Computed values

When NpVB4 (space group Pbam) is calculated with DFT-r2SCAN, the density ρ is 9.00 g/cm3, the formation energy with respect to competing phases is -5 meV/atom, the cohesive energy is 6.33 eV per atom and the density of states at the Fermi level is 0.38 per eV per atom.
When perovskite CdVO₃ (space group Pnma) is calculated with DFT-r2SCAN, the density ρ is 6.65 g/cm3, the cohesive energy is 4.94 eV per atom and the density of states at the Fermi level is 0.26 per eV per atom.
We ran r2SCAN+rVV10 on RbScF₄ (space group Cmcm) and found that its density ρ is 3.39 g/cm3 and its cohesive energy is 5.34 eV per atom.
We ran DFT-r2SCAN on TiAl₂ (space group P6₃/mmc) and found that its density ρ is 3.57 g/cm3, its formation energy with respect to competing phases is 78 meV/atom, its cohesive energy is 4.35 eV per atom and its density of states at the Fermi level is 0.27 per eV per atom. As measured, TiAl2 (I41/amd) has a density of 3.512 g/cm³ (X-ray density).
We ran r2SCAN+rVV10 on Na₃AgCu₂O₆ (space group P1̄) and found that its density ρ is 4.75 g/cm3, its formation energy with respect to competing phases is 15 meV/atom and its cohesive energy is 3.72 eV per atom.
When YRh (space group Cmcm) is calculated with DFT-PBE, the density ρ is 7.46 g/cm3, the cohesive energy is 5.73 eV per atom and the density of states at the Fermi level is 0.21 per eV per atom.
When Sm₂CoAlO₆ (space group R3̄) is calculated with r2SCAN+U, the density ρ is 7.70 g/cm3 and the formation energy with respect to competing phases is 5 meV/atom.
We ran r2SCAN+rVV10 on Sr₂(BN₂)(N₃) (space group R3̄m) and found that its density ρ is 2.97 g/cm3, its formation energy with respect to competing phases is 58 meV/atom and its cohesive energy is 5.11 eV per atom.
We ran r2SCAN+U on MnThI6 (space group R-3) and found that its density ρ is 4.44 g/cm3 and its formation energy with respect to competing phases is 30 meV/atom.
When Cu2Mn3O8 (space group C2/m) is calculated with r2SCAN+U, the density ρ is 5.33 g/cm3 and the formation energy with respect to competing phases is 10 meV/atom. In experiments on it, the density is 5.23 g/cm³ (monoclinic, single crystal, directly measured density, not X-ray).
We ran DFT-r2SCAN on BPS₄ (boron thiophosphate) (space group I4̄) and found that its density ρ is 2.46 g/cm3, its formation energy with respect to competing phases is 16 meV/atom and its cohesive energy is 3.91 eV per atom. Experiment gives BPS4 (α, orthorhombic, I222) a density of 2.12 g/cm³ (calculated from measured lattice parameters, X-ray).
We ran r2SCAN+rVV10 on BaHg₂Tl₆ (space group P4/mmm) and found that its density ρ is 10.88 g/cm3, its formation energy with respect to competing phases is 54 meV/atom, its cohesive energy is 2.15 eV per atom and its density of states at the Fermi level is 0.65 per eV per atom.
We ran r2SCAN+D4 on C₂N₂SF₂ (space group P2₁/m) and found that its density ρ is 1.75 g/cm3.
When Al₄CS₄ (space group Cmc2₁) is calculated with DFT-r2SCAN, the density ρ is 2.32 g/cm3 and the cohesive energy is 4.68 eV per atom.
When ScIrGa₃ (space group Pm3̄m) is calculated with DFT-r2SCAN, the density ρ is 9.20 g/cm3, the formation energy with respect to competing phases is 20 meV/atom, the cohesive energy is 4.62 eV per atom and the density of states at the Fermi level is 0.40 per eV per atom.
When LiBH₃ (space group C2/m) is calculated with DFT-PBEsol, the density ρ is 0.98 g/cm3.